Simulation summary

DFT-r2SCAN predicts that the (210) surface of NiGe4As2 (Pnma) (no spin) has a workfunction of 4.68 eV.